Computed values

trigonal Mg-Y-Zn compound Mg₂Y₃Zn [P-3m1, trigonal] by r2SCAN+SOC → conventional cell volume (Z = 1) 155.3 Å³
Co2GaGe [Fm-3m] by optPBE-vdW → unit-cell volume (Z = 4) 197.0 Å³
tetragonal Co-Ni-Be compound CoNi₃Be₄ [P4/mmm, tetragonal] by r²SCAN → unit cell volume 68.72 Å³, number of formula units Z 1
In4As3P [Pm-3m] by PET-OMAD-S (machine-learned potential) → volume of the conventional unit cell 176.7 Å³, number of formula units Z 1, volume per atom 22.08 Å³
W4Ge3Si5 [Cm] by AM05 → volume of the conventional unit cell (24 atoms) 335.1 Å³
trigonal Ba-Ni-Pt compound Ba₂Ni₂Pt [P-3m1, trigonal] by PET-OMat-S (machine-learned potential) → unit cell volume 152.6 Å³, number of formula units Z 1
Cd2HfSnO6 [R3] by MACE-MPA-0 (machine-learned potential) → unit-cell volume (hexagonal axes) 387.4 Å³, number of formula units Z 3
orthorhombic In₃As₂Sb [Immm, orthorhombic] by HISS → unit-cell volume 291.0 Å³, number of formula units Z 2
triclinic C₁₄H₁₄N₄O₄ [P-1, triclinic] by PET-MAD-S 1.6+D3(BJ) (machine-learned potential) → conventional cell volume (36 atoms) 332.3 Å³
hexagonal radium sulphide [P6₃/mmc, hexagonal] by r²SCAN → volume of the unit cell 142.5 Å³, number of formula units Z 2
K4Sr(CN2)3 [Im-3m] by r²SCAN → unit cell volume (28 atoms) 470.7 Å³, volume per atom 16.81 Å³
trigonal rubidium sodium lead fluoride (RbNaPbF₆) [P312, trigonal] by r²SCAN → cell volume V 175.8 Å³, number of formula units Z 1, volume per atom 19.53 Å³
monoclinic C₈H₁₈As₂O₄ [C2/m, monoclinic] by r2SCAN+D4 → cell volume V 676.9 Å³, number of formula units Z 2
orthorhombic radium tin phosphide (RaSn₂P₂) [Pnma, orthorhombic] by r²SCAN → unit cell volume (20 atoms) 580.6 Å³
trigonal indium scandium nitride (InScN₂) [P3m1, trigonal] by MACE-MPA-0+D3(BJ) (machine-learned potential) → conventional cell volume 59.31 Å³, number of formula units Z 1
hexagonal Sc-Ga compound ScGa₂ [P6/mmm, hexagonal] by r²SCAN → conventional cell volume 52.54 Å³, number of formula units Z 1
Ga5P4Sb [I-4m2] by GGA-PBEsol → unit-cell volume 432.4 Å³, number of formula units Z 2
trigonal Au-Pd-Sn compound Au₅Pd₃Sn₈ [P-3m1, trigonal] by GGA-PBE → unit cell volume 366.1 Å³, number of atoms in the cell 16, volume per atom 22.88 Å³
monoclinic lanthanum bismuth selenide (LaBi₃Se₆) [P2₁/m, monoclinic] by r2SCAN+rVV10 → unit cell volume 584.8 Å³, number of atoms in the cell 20, volume per atom 29.24 Å³
tetragonal calcium manganese copper oxide (Ca₂MnCuO₆) [P4/mmm, tetragonal] by PET-OMat-S (machine-learned potential) → unit cell volume 110.6 Å³, number of formula units Z 1
tetragonal Ir-Pd-Be compound IrPd₂Be₃ [P4/mmm, tetragonal] by r²SCAN → unit cell volume 66.42 Å³, number of atoms in the cell 6
monoclinic Ru₂Pd₂GeSi₃ [Pm, monoclinic] by GGA-PBEsol → unit cell volume 113.6 Å³, number of formula units Z 1, volume per atom 14.20 Å³
ZnSbAs [P3m1] by LDA → unit cell volume 60.90 Å³, number of formula units Z 1, volume per atom 20.30 Å³
monoclinic lanthanum gold sulfide (LaAuS₂) [P2₁/m, monoclinic] by GGA-PBEsol → volume of the conventional unit cell 242.6 Å³, number of formula units Z 2
monoclinic SnPt₂STe₄Se [Cm, monoclinic] by GGA-PBEsol → unit-cell volume (18 atoms) 439.7 Å³, volume per atom 24.43 Å³
orthorhombic zirconium cobalt nickel germanide (ZrCo₅NiGe₆) [Cmm2, orthorhombic] by r²SCAN → volume of the unit cell 340.9 Å³, number of atoms in the cell 26, volume per atom 13.11 Å³
tetragonal barium titanium niobium oxide (Ba₂TiNbO₆) [P4/mmm, tetragonal] by MACE-MPA-0 (machine-learned potential) → cell volume V 137.9 Å³, number of formula units Z 1
delafossite LaCuO2 [R-3m] by r2SCAN+U → unit-cell volume (hexagonal axes) 217.8 Å³, number of formula units Z 3
B2 rhodium aluminide [Pm-3m, cubic] by r²SCAN → volume of the unit cell 26.38 Å³, number of atoms in the cell 2, volume per atom 13.19 Å³
rhombohedral ordered PdSe₁.₂₅S₀.₇₅ [R3, rhombohedral] by MACE-MPA-0 (machine-learned potential) → unit-cell volume (hexagonal axes) 697.9 Å³, number of atoms in the cell 36
monoclinic strontium calcium lanthanum telluride (Sr₂CaLaTe₄) [P2/m, monoclinic] by BEEF-vdW → cell volume V 290.0 Å³, number of atoms in the cell 8, volume per atom 36.25 Å³
trigonal lanthanum tin bromide (La₂SnBr₂) [P-3m1, trigonal] by rev-vdW-DF2 → conventional cell volume (5 atoms) 174.7 Å³